Q: What does DFT-r2SCAN give for Zr$_{5}$As$_{2}$Te$_{4}$ [C2/m] (remark: the magnetic order is undecided)?
A: The largest atomic moment is 0.20 μB, the magnetisation is 0.02 T, the size of the spin polarisation at Fermi level is 13 % and the lead of parallel spins over the best other order is 4 meV per magnetic atom.

Q: What does DFT-r2SCAN give for Zn$_{4}$VS$_{5}$ [P1]?
A: The largest atomic moment is 2.29 μB, the magnetisation is 0.00 T and the lead of parallel spins over the best other order is -4 meV per magnetic atom.